First-principles data

r2SCAN+rVV10 gives In2UBr4F2 (C2/m, #12) a volume of 28.3 Å³/atom.
HSE06 predicts that GeCu<sub>2</sub>O<sub>4</sub> (Fddd) ((110)-plane biaxial strain: -1%) has a volume of 10.8 Å³/atom.
r2SCAN gives MgZn<sub>2</sub>Se<sub>2</sub>Te (P3m1) a volume of 25.9 Å³/atom.
MACE-MPA-0 (machine-learned potential) gives Al<sub>2</sub>In<sub>4</sub>SbPAs<sub>4</sub> (Cm) a volume of 27.8 Å³/atom.